Computed values

According to HSE06, CsRb2MoF6 (P21/c) has a calculated energy gap of 3.85 eV.